DFT results

Task: estimate the r2SCAN meta-GGA result for monoclinic PtGaS (No. 4).
Answer: cell volume per atom 17.3 Å3/atom

Q: What does r2SCAN meta-GGA give for Co3PdSb12 (R-3)?
A: The cell volume per atom is 24.1 Å3/atom.